Compound & Symmetry & Functional & Elastic stiffness coefficient c$_{12}$ [GPa] & Elastic stiffness coefficient c$_{13}$ [GPa] & Elastic stiffness coefficient c$_{33}$ [GPa] & Elastic stiffness coefficient c$_{44}$ [GPa] & Maximum atom-resolved spin moment [Bohr magnetons] & Isotropic Poisson ratio (VRH) \\
\hline
trigonal InFe$_2$ & P-3m1, no. 164 & DFT-r2SCAN & 92.09 & 67.42 & 242.4 & 57.00 & 2.747 & 0.315 \\
tetragonal RhFe$_2$Ta & I4/mmm, no. 139 & DFT-PBEsol & 265.1 & 170.0 & 206.1 & 91.15 & 2.221 & 0.401 \\